Simulation summary

Compound, Symmetry, System, Theory, Result
Ba3OS2, P-3m1, -, r²SCAN+rVV10, "B/G 2.14; longitudinal sound velocity 4.22 km s⁻¹; sound velocity vT (shear mode) 2.27 km s⁻¹; mean sound velocity vm 2.53 km s⁻¹; Debye temperature θD 247 K; κL,min 0.53 W/(m·K)"
AuCl4Rh, C2/c, -, r²SCAN+SOC, spin splitting of the valence band 0.00 meV; spin-splitting parameter α of the valence band 0.00 eV Å; spin-orbit-induced spin splitting in the conduction band 0.00 meV; spin-splitting coefficient αCB 0.00 eV Å
Cd2SeTe3Zn2, C2, at 300 K, r²SCAN+rVV10, lattice thermal conductivity along the a axis within a single 100 nm grain 2.2 W/(m·K); κL along b in a single 100 nm grain 2.4 W/(m·K); κL ∥ c (within one 100 nm grain) 2.4 W/(m·K)
MnGaGe, P4/nmm, "Li substituting for Ga, 1 in 8", GGA-PBEsol, D(E) averaged from about 0.4 eV below to about 0.4 eV above EF 0.488 states/eV per atom; degree of spin polarisation around EF -25.44 %; total spin moment per cell 14.92 μB; highest spin moment of any atom 1.941 μB
KSnBrF2, P21/m, -, r²SCAN+rVV10, [10−1] hole mass 1.7 m0; hole effective mass at 10° from [101] 3.2 m0; effective hole mass parallel to b 3.2 m0
CsTl2MnCl5, I4/mcm, -, r²SCAN+U+rVV10, ab-plane effective electron mass 0.69 m0; effective electron mass in the c direction 1.6 m0
At6Cs2GdK, Fm-3m, -, r²SCAN+SOC, Gd orbital magnetic moment (spin quantization axis along a) 0.059 μB
Na3IrH6, Pnma, -, r²SCAN, avg. Bader charge (Na) 0.85 e; avg. Bader charge (Ir) 0.02 e; avg. Bader charge (H) -0.43 e
h-BN, -, V_N defect, DD-RSH-CAM, "zero-phonon line for hole capture in charge state 0 4.07 eV; lattice reorganization energy λ (h⁺ capture, initial q = 0) 1.03 eV; mean phonon energy Eph for capture of a hole by the 0 charge state 98 meV; Huang–Rhys factor S (lower bound, hole capture, q = 0) 10.5; classical activation barrier to radiationless hole capture at a centre of charge 0 2.25 eV; emission peak energy for radiative hole capture in charge state 0 3.04 eV"
CrO5S, Pnma, -, r²SCAN+U, slope of ln(magnetic moment) vs. ln(volume) 0.26; incompressibility K 66.1 GPa
CsO6Ta3, R-3, -, r²SCAN+rVV10, ΔHf -2.67 eV per atom
hcp Pr, -, -, r²SCAN, ΔHf 0.03 eV per atom
AgO4PZn, P21, "O_i defect, in equilibrium with the phases into which the crystal would decompose", r²SCAN with HSE06 band edges, ΔHf (EF = E_VBM + Eg/2) 2.49 eV
Au4Cu5, I4/mmm, -, r²SCAN, reflectivity for light of wavelength 450 nm 50 %; reflectivity for light of wavelength 550 nm 63 %; reflectivity for light of wavelength 633 nm 69 %; reflectivity for light of wavelength 650 nm 71 %
CdPb3S4, Amm2, -, r²SCAN+rVV10, average volume per atom 24.8 A^3/atom
GaLaRu, Pnma, -, r²SCAN, (ρλ)_max (worst transport axis) 22.7 ×10⁻¹⁶ Ω m²